DFT results

When trigonal Li2Cd2W2O9 [P-3c1, No. 165] is calculated with HSEsol, the conventional cell volume (30 atoms) is 361.5 Å³.
We ran DFT (r2SCAN) on Na2BrI [P4/mmm] and found that its conventional cell volume is 121.3 Å³ and its number of formula units Z is 1.
When monoclinic K2LaSbTe3S [Pm, No. 6] is calculated with r2SCAN+D3(BJ)+SOC, the conventional cell volume (8 atoms) is 278.2 Å³.
When LiTlGeF6 [P312] is calculated with PET-MAD-S 1.6 (machine-learned potential), the conventional cell volume is 139.8 Å³, the number of atoms in the cell is 9 and the volume per atom is 15.54 Å³.
When trigonal Ti2NbAlC2 [P3m1, No. 156] is calculated with DFT (r2SCAN), the conventional cell volume (12 atoms) is 155.3 Å³.
When trigonal TiSn2SiO8 [P3m1, No. 156] is calculated with DFT (r2SCAN), the conventional cell volume (12 atoms) is 290.6 Å³ and the volume per atom is 24.22 Å³.
We ran MACE-MPA-0 (machine-learned potential) on rhombohedral Na6B2AsP3 [R3, No. 146] and found that its conventional cell volume (hexagonal axes, 36 atoms) is 815.9 Å³.
When IrSI [F-43m] is calculated with r2SCAN+D3, the conventional cell volume (Z = 16) is 1216 Å³.
When orthorhombic cobalt phosphoselenide [Pmn2_1, No. 31] is calculated with hybrid DFT (HSE06), the conventional cell volume (Z = 2) is 88.27 Å³.
We ran optB88-vdW on trigonal Ta2CN [P3m1, No. 156] and found that its conventional cell volume is 54.12 Å³, its number of formula units Z is 1 and its volume per atom is 13.53 Å³.
When cubic Zr4GaN3 [Pm-3m, No. 221] is calculated with DFT (r2SCAN), the conventional cell volume (Z = 1) is 113.0 Å³.
When trigonal Ga3PAs2 [P3m1, No. 156] is calculated with DFT (PBE), the conventional cell volume (Z = 1) is 136.6 Å³.
We ran MACE-MPA-0 (machine-learned potential) on orthorhombic ordered In0.8Ga0.2P0.4As0.6 [Imm2, No. 44] and found that its conventional cell volume (20 atoms) is 545.8 Å³.
We ran r2SCAN+U on orthorhombic KCuCrF6 [Pnma, No. 62] and found that its conventional cell volume is 483.1 Å³, its number of atoms in the cell is 36 and its volume per atom is 13.42 Å³.
When Ba2PdS [Imma] is calculated with DFT (r2SCAN), the conventional cell volume (32 atoms) is 1074 Å³.
We ran rev-vdW-DF2 on trigonal IrOTe [P3m1, No. 156] and found that its conventional cell volume is 50.73 Å³ and its number of formula units Z is 1.
When cubic TaAlCu4 [F-43m, No. 216] is calculated with DFT (r2SCAN), the conventional cell volume (24 atoms) is 314.3 Å³ and the volume per atom is 13.10 Å³.
When rhombohedral InBAs2 [R3m, No. 160] is calculated with PET-MAD-S 1.6 (machine-learned potential), the conventional cell volume (hexagonal axes) is 245.8 Å³ and the number of atoms in the cell is 12.
We ran AM05 on cubic YGaH6 [Fm-3m, No. 225] and found that its conventional cell volume (Z = 4) is 462.8 Å³.
We ran PBE+D3(BJ) on Ta5NbO9Se3 [P31m] and found that its conventional cell volume (Z = 1) is 257.0 Å³.
When triclinic Cd4Si3GeP4As4 [P1, No. 1] is calculated with DFT (r2SCAN), the conventional cell volume is 365.8 Å³, the number of formula units Z is 1 and the volume per atom is 22.86 Å³.
When cubic calcium nitride hydride [Fd-3m, No. 227] is calculated with hybrid DFT (HSE06), the conventional cell volume is 1022 Å³ and the number of formula units Z is 16.
We ran DFT (LDA) on hexagonal boron antimonide [P6_3/mmc, No. 194] and found that its conventional cell volume is 89.24 Å³ and its number of formula units Z is 2.
When hexagonal LiGeN [P6_3mc, No. 186] is calculated with vdW-DF3-opt1, the conventional cell volume is 72.14 Å³ and the number of atoms in the cell is 6.